Simulation summary

When p-type transport in BaSi7P10 in P1 is calculated with HSE06 + spin-orbit coupling, the Seebeck coefficient (1e+18 cm⁻³ doping, 300 K) is 588 μV/K, the Seebeck coefficient (1e+19 cm⁻³ doping, 300 K) is 391 μV/K, the Seebeck coefficient (1e+20 cm⁻³ doping, 300 K) is 202 μV/K and the Seebeck coefficient (1e+21 cm⁻³ doping, 300 K) is 47 μV/K. When electrons in the conduction band of BiV3O9 in C2221 is calculated with HSE06 + spin-orbit coupling (remark: The electrons are so heavy that they may hop rather than move in bands, which the calculation assumes), the Seebeck coefficient (1e+18 cm⁻³ doping, 300 K) is -736 μV/K, the Seebeck coefficient (1e+19 cm⁻³ doping, 300 K) is -537 μV/K, the Seebeck coefficient (1e+20 cm⁻³ doping, 300 K) is -339 μV/K and the Seebeck coefficient (1e+21 cm⁻³ doping, 300 K) is -137 μV/K. When holes in HgCd7Te8 in F-43m is calculated with r2SCAN + spin-orbit coupling (remark: The undoped crystal's own electrons and holes change the coefficient by 10 μV/K or more up to 10¹⁸ per cm³ at 900 K, and the second set's often at heavier doping and lower temperature too. Those values hang on the gap, and on giving electrons and holes the same relaxation time. r2SCAN usually makes a gap too narrow. HSE06 gives these bands a gap of 1.00 eV), the Seebeck coefficient (1e+18 cm⁻³ doping, 300 K) is 463 μV/K, the Seebeck coefficient (1e+19 cm⁻³ doping, 300 K) is 268 μV/K, the Seebeck coefficient (1e+20 cm⁻³ doping, 300 K) is 104 μV/K and the Seebeck coefficient (1e+21 cm⁻³ doping, 300 K) is 28 μV/K. We ran r2SCAN + spin-orbit coupling on p-type transport in SrCaAgBi in F-43m (remark: The undoped crystal's own electrons and holes change the coefficient by 10 μV/K or more up to 10¹⁹ per cm³ at 300 K, up to 10²⁰ at 600 K and up to 10²⁰ at 900 K, and the second set's often at heavier doping and lower temperature too. Those values, of which some even have their sign reversed, hang on the gap, and on giving electrons and holes the same relaxation time. r2SCAN usually makes a gap too narrow. HSE06 gives these bands a gap of 0.05 eV) and found that its Seebeck coefficient (1e+18 cm⁻³ doping, 300 K) is -50 μV/K, its Seebeck coefficient (1e+19 cm⁻³ doping, 300 K) is 49 μV/K, its Seebeck coefficient (1e+20 cm⁻³ doping, 300 K) is 93 μV/K and its Seebeck coefficient (1e+21 cm⁻³ doping, 300 K) is 36 μV/K. We ran HSE06 + spin-orbit coupling on holes in Ca5Al6O14 in Cmc21 (remark: The holes are so heavy that they may hop rather than move in bands, which the calculation assumes) and found that its Seebeck coefficient (1e+18 cm⁻³ doping, 300 K) is 744 μV/K, its Seebeck coefficient (1e+19 cm⁻³ doping, 300 K) is 545 μV/K, its Seebeck coefficient (1e+20 cm⁻³ doping, 300 K) is 346 μV/K and its Seebeck coefficient (1e+21 cm⁻³ doping, 300 K) is 147 μV/K. We ran r2SCAN + spin-orbit coupling on p-type transport in zirconium triselenide in Cmcm (remark: The undoped crystal's own electrons and holes change the coefficient by 10 μV/K or more up to 10¹⁹ per cm³ at 600 K and up to 10²⁰ at 900 K, and the second set's often at heavier doping and lower temperature too. Those values, of which some even have their sign reversed, hang on the gap, and on giving electrons and holes the same relaxation time. r2SCAN usually makes a gap too narrow) and found that its Seebeck coefficient (1e+18 cm⁻³ doping, 300 K) is 542 μV/K, its Seebeck coefficient (1e+19 cm⁻³ doping, 300 K) is 345 μV/K, its Seebeck coefficient (1e+20 cm⁻³ doping, 300 K) is 155 μV/K and its Seebeck coefficient (1e+21 cm⁻³ doping, 300 K) is 50 μV/K. When p-type transport in ScInS3 in Cmc21 is calculated with r2SCAN + spin-orbit coupling, the Seebeck coefficient (1e+18 cm⁻³ doping, 300 K) is 478 μV/K, the Seebeck coefficient (1e+19 cm⁻³ doping, 300 K) is 282 μV/K, the Seebeck coefficient (1e+20 cm⁻³ doping, 300 K) is 111 μV/K and the Seebeck coefficient (1e+21 cm⁻³ doping, 300 K) is 32 μV/K. We ran r2SCAN + spin-orbit coupling on p-type transport in AgBiIn4S8 in R3m (remark: The undoped crystal's own electrons and holes change the coefficient by 10 μV/K or more up to 10¹⁸ per cm³ at 300 K, up to 10¹⁹ at 600 K and up to 10²⁰ at 900 K, and the second set's often at heavier doping and lower temperature too. Those values, of which some even have their sign reversed, hang on the gap, and on giving electrons and holes the same relaxation time. r2SCAN usually makes a gap too narrow. HSE06 gives these bands a gap of 0.66 eV) and found that its Seebeck coefficient (1e+18 cm⁻³ doping, 300 K) is 650 μV/K, its Seebeck coefficient (1e+19 cm⁻³ doping, 300 K) is 473 μV/K, its Seebeck coefficient (1e+20 cm⁻³ doping, 300 K) is 274 μV/K and its Seebeck coefficient (1e+21 cm⁻³ doping, 300 K) is 74 μV/K. We ran HSE06 + spin-orbit coupling on electrons in NaCaSiO3(OH) in P21 and found that its Seebeck coefficient (1e+18 cm⁻³ doping, 300 K) is -395 μV/K, its Seebeck coefficient (1e+19 cm⁻³ doping, 300 K) is -205 μV/K and its Seebeck coefficient (1e+20 cm⁻³ doping, 300 K) is -65 μV/K. When p-type transport in β-stannous sulfide is calculated with HSE06 + spin-orbit coupling, the Seebeck coefficient (1e+18 cm⁻³ doping, 300 K) is 330 μV/K, the Seebeck coefficient (1e+19 cm⁻³ doping, 300 K) is 155 μV/K and the Seebeck coefficient (1e+20 cm⁻³ doping, 300 K) is 66 μV/K. We ran r2SCAN + spin-orbit coupling on p-type transport in YbClF in P4/nmm (remark: The undoped crystal's own electrons and holes change the coefficient by 10 μV/K or more up to 10¹⁹ per cm³ at 300 K, up to 10²¹ at 600 K and up to 10²¹ at 900 K, and the second set's often at heavier doping and lower temperature too. Those values, of which some even have their sign reversed, hang on the gap, and on giving electrons and holes the same relaxation time. r2SCAN usually makes a gap too narrow. HSE06 gives these bands a gap of 2.61 eV; The holes are so heavy that they may hop rather than move in bands, which the calculation assumes) and found that its Seebeck coefficient (1e+18 cm⁻³ doping, 300 K) is -28 μV/K, its Seebeck coefficient (1e+19 cm⁻³ doping, 300 K) is 796 μV/K, its Seebeck coefficient (1e+20 cm⁻³ doping, 300 K) is 619 μV/K and its Seebeck coefficient (1e+21 cm⁻³ doping, 300 K) is 421 μV/K. When electrons in BaGaAlSe4 in P4/nbm is calculated with r2SCAN + spin-orbit coupling, the Seebeck coefficient (1e+18 cm⁻³ doping, 300 K) is -358 μV/K, the Seebeck coefficient (1e+19 cm⁻³ doping, 300 K) is -173 μV/K and the Seebeck coefficient (1e+20 cm⁻³ doping, 300 K) is -49 μV/K. We ran r2SCAN + spin-orbit coupling on electrons in the conduction band of LiBaAlF6 in P21/c and found that its Seebeck coefficient (1e+18 cm⁻³ doping, 300 K) is -422 μV/K, its Seebeck coefficient (1e+19 cm⁻³ doping, 300 K) is -230 μV/K and its Seebeck coefficient (1e+20 cm⁻³ doping, 300 K) is -77 μV/K. We ran r2SCAN + spin-orbit coupling on electrons in the conduction band of scandium sesquitelluride in P21/m (remark: The undoped crystal's own electrons and holes change the coefficient by 10 μV/K or more up to 10¹⁸ per cm³ at 300 K, up to 10¹⁹ at 600 K and up to 10²⁰ at 900 K, and the second set's often at heavier doping and lower temperature too. Those values, of which some even have their sign reversed, hang on the gap, and on giving electrons and holes the same relaxation time. r2SCAN usually makes a gap too narrow. HSE06 gives these bands a gap of 0.56 eV) and found that its Seebeck coefficient (1e+18 cm⁻³ doping, 300 K) is -442 μV/K, its Seebeck coefficient (1e+19 cm⁻³ doping, 300 K) is -380 μV/K, its Seebeck coefficient (1e+20 cm⁻³ doping, 300 K) is -201 μV/K and its Seebeck coefficient (1e+21 cm⁻³ doping, 300 K) is -63 μV/K. We ran r2SCAN + spin-orbit coupling on electrons in BaAl2Si2O8 in P21/c and found that its Seebeck coefficient (1e+18 cm⁻³ doping, 300 K) is -398 μV/K, its Seebeck coefficient (1e+19 cm⁻³ doping, 300 K) is -208 μV/K and its Seebeck coefficient (1e+20 cm⁻³ doping, 300 K) is -65 μV/K. We ran HSE06 + spin-orbit coupling on holes in Y3O3S in R-3 and found that its Seebeck coefficient (1e+18 cm⁻³ doping, 300 K) is 763 μV/K, its Seebeck coefficient (1e+19 cm⁻³ doping, 300 K) is 564 μV/K, its Seebeck coefficient (1e+20 cm⁻³ doping, 300 K) is 366 μV/K and its Seebeck coefficient (1e+21 cm⁻³ doping, 300 K) is 167 μV/K. We ran HSE06 + spin-orbit coupling on electrons in the conduction band of Bi(SeO3)Cl in P212121 and found that its Seebeck coefficient (1e+18 cm⁻³ doping, 300 K) is -619 μV/K, its Seebeck coefficient (1e+19 cm⁻³ doping, 300 K) is -422 μV/K, its Seebeck coefficient (1e+20 cm⁻³ doping, 300 K) is -238 μV/K and its Seebeck coefficient (1e+21 cm⁻³ doping, 300 K) is -96 μV/K. When p-type transport in orthorhombic scandium tungstate is calculated with hybrid DFT (HSE06) (remark: The holes are so heavy that they may hop rather than move in bands, which the calculation assumes), the Seebeck coefficient (1e+18 cm⁻³ doping, 300 K) is 706 μV/K, the Seebeck coefficient (1e+19 cm⁻³ doping, 300 K) is 508 μV/K, the Seebeck coefficient (1e+20 cm⁻³ doping, 300 K) is 312 μV/K and the Seebeck coefficient (1e+21 cm⁻³ doping, 300 K) is 128 μV/K. We ran r2SCAN + spin-orbit coupling on p-type transport in pyrargyrite silver orthothioantimonite (remark: The undoped crystal's own electrons and holes change the coefficient by 10 μV/K or more up to 10¹⁸ per cm³ at 900 K, and the second set's often at heavier doping and lower temperature too. Those values hang on the gap, and on giving electrons and holes the same relaxation time. r2SCAN usually makes a gap too narrow. HSE06 gives these bands a gap of 1.44 eV) and found that its Seebeck coefficient (1e+18 cm⁻³ doping, 300 K) is 402 μV/K, its Seebeck coefficient (1e+19 cm⁻³ doping, 300 K) is 212 μV/K and its Seebeck coefficient (1e+20 cm⁻³ doping, 300 K) is 69 μV/K. We ran HSE06 + spin-orbit coupling on p-type transport in CdAl4Sb4S in R3m and found that its Seebeck coefficient (1e+18 cm⁻³ doping, 300 K) is 364 μV/K, its Seebeck coefficient (1e+19 cm⁻³ doping, 300 K) is 173 μV/K and its Seebeck coefficient (1e+20 cm⁻³ doping, 300 K) is 40 μV/K. We ran r2SCAN + spin-orbit coupling on holes in LiTaO3 in P213 and found that its Seebeck coefficient (1e+18 cm⁻³ doping, 300 K) is 800 μV/K, its Seebeck coefficient (1e+19 cm⁻³ doping, 300 K) is 602 μV/K, its Seebeck coefficient (1e+20 cm⁻³ doping, 300 K) is 404 μV/K and its Seebeck coefficient (1e+21 cm⁻³ doping, 300 K) is 212 μV/K. We ran r2SCAN + spin-orbit coupling on p-type transport in ordered CdSnSb0.5P1.5 in C2 (remark: The undoped crystal's own electrons and holes change the coefficient by 10 μV/K or more up to 10¹⁸ per cm³ at 600 K and up to 10¹⁹ at 900 K, and the second set's often at heavier doping and lower temperature too. Those values, of which some even have their sign reversed, hang on the gap, and on giving electrons and holes the same relaxation time. r2SCAN usually makes a gap too narrow. HSE06 gives these bands a gap of 0.79 eV) and found that its Seebeck coefficient (1e+18 cm⁻³ doping, 300 K) is 417 μV/K, its Seebeck coefficient (1e+19 cm⁻³ doping, 300 K) is 243 μV/K, its Seebeck coefficient (1e+20 cm⁻³ doping, 300 K) is 116 μV/K and its Seebeck coefficient (1e+21 cm⁻³ doping, 300 K) is 48 μV/K. When electrons in AuRhS2 in R-3m is calculated with HSE06 + spin-orbit coupling, the Seebeck coefficient (1e+18 cm⁻³ doping, 300 K) is -529 μV/K, the Seebeck coefficient (1e+19 cm⁻³ doping, 300 K) is -333 μV/K, the Seebeck coefficient (1e+20 cm⁻³ doping, 300 K) is -152 μV/K and the Seebeck coefficient (1e+21 cm⁻³ doping, 300 K) is -43 μV/K. We ran r2SCAN + spin-orbit coupling on p-type transport in Cu2MoTe4 in I-42m (remark: The undoped crystal's own electrons and holes change the coefficient by 10 μV/K or more up to 10¹⁹ per cm³ at 600 K and up to 10²⁰ at 900 K, and the second set's often at heavier doping and lower temperature too. Those values hang on the gap, and on giving electrons and holes the same relaxation time. r2SCAN usually makes a gap too narrow. HSE06 gives these bands a gap of 0.71 eV) and found that its Seebeck coefficient (1e+18 cm⁻³ doping, 300 K) is 468 μV/K, its Seebeck coefficient (1e+19 cm⁻³ doping, 300 K) is 276 μV/K, its Seebeck coefficient (1e+20 cm⁻³ doping, 300 K) is 123 μV/K and its Seebeck coefficient (1e+21 cm⁻³ doping, 300 K) is 42 μV/K.